Simulation summary

* HfTiSe2Te2 [#10]: r²SCAN unit cell volume 166.3 Å³, number of formula units Z 1
* Rb2KPtH3 [#123]: r2SCAN+rVV10 unit-cell volume (7 atoms) 160.1 Å³
* Sr2CdBr6 [#166]: vdW-DF3-opt2 cell volume (hexagonal axes) 898.8 Å³, number of atoms in the cell 27, volume per atom 33.29 Å³
* Ag2AuIn [#123]: r²SCAN conventional cell volume (Z = 1) 73.48 Å³, volume per atom 18.37 Å³